compound & symmetry & functional & computed Eg [eV] \\
\hline
NbHf₂LuO₈ & I4̄m2, no. 119 & HSE06 & 4.23 \\